Compound, Symmetry, Functional, Result
ZrPtS3Se, Cm, rev-vdW-DF2, cell volume (12 atoms) 255.9 Å³; volume per atom 21.32 Å³
Lu4Ni3Si3I, P-6m2, DFT-r2SCAN, unit cell volume 211.8 Å³; number of formula units Z 1
Fe2CoCu, I4/mmm, DFT-PBEsol, volume of the conventional unit cell 353.3 Å³; number of atoms in the cell 32
intermetallic LaGa2, P6/mmm, DFT-PBE, conventional cell volume 72.89 Å³; number of atoms in the cell 3
silver subfluoride (Ag2F), P-3m1, PET-MAD-S 1.6 (machine-learned potential), unit cell volume 44.51 Å³; number of formula units Z 1; volume per atom 14.84 Å³
KLiSbCl6, P-31c, r2SCAN+rVV10, unit cell volume (Z = 2) 499.7 Å³
HgSbAs, P3m1, rev-vdW-DF2, unit-cell volume 79.72 Å³; number of atoms in the cell 3
Ge6Se5Te, C2/m, BEEF-vdW, conventional cell volume (24 atoms) 606.1 Å³
titanium niobium nitride Ti2NbN3, Immm, rev-vdW-DF2, cell volume V 119.7 Å³; number of formula units Z 2; volume per atom 9.976 Å³
intermetallic NbTa2W3, P4/mmm, r2SCAN+SOC, cell volume (Z = 1) 100.8 Å³
gallium aluminum selenide GaAlSe3, Cmc21, PET-OMAD-S+D3(BJ) (machine-learned potential), volume of the conventional unit cell (20 atoms) 436.0 Å³
Zn3O(SO4)2, P21/m, r2SCAN+rVV10, unit cell volume 337.7 Å³; number of atoms in the cell 28; volume per atom 12.06 Å³
Sc6SbAs3Se2, C2, vdW-DF2, unit cell volume 552.7 Å³; number of atoms in the cell 24; volume per atom 23.03 Å³
manganese zirconium oxide Mn7ZrO12, Immm, DFT-r2SCAN, volume of the conventional unit cell 402.4 Å³; number of atoms in the cell 40; volume per atom 10.06 Å³
intermetallic BaMg12, I4/mmm, r2SCAN+rVV10, unit-cell volume 659.4 Å³; number of atoms in the cell 26
Pt2AsP3, P21, DFT-r2SCAN, cell volume 194.8 Å³; number of atoms in the cell 12
strontium niobium fluoride SrNbF7, P21/m, DFT-PBEsol, unit-cell volume 235.4 Å³; number of formula units Z 2
Cu2CdSiSeTe3, Cm, PET-MAD-S 1.6 (machine-learned potential), unit-cell volume 424.9 Å³; number of atoms in the cell 16
Nb4GeC2Sb, P-6m2, PET-OMAD-S (machine-learned potential), volume of the conventional unit cell (Z = 1) 118.5 Å³
intermetallic AlAg, P4/nmm, PET-OMat-S (machine-learned potential), cell volume V (4 atoms) 67.96 Å³
intermetallic MnNiAgCd, P4mm, DFT-PBE, conventional cell volume 63.68 Å³; number of formula units Z 1
AlInV2O8, C2/m, PET-OMAD-S (machine-learned potential), unit cell volume 291.6 Å³; number of atoms in the cell 24
VZnC, P1, DFT-r2SCAN, volume of the unit cell (78 atoms) 930.5 Å³
Y3Pd2Ga, P4/mmm, DFT-PBEsol, unit cell volume 127.3 Å³; number of formula units Z 1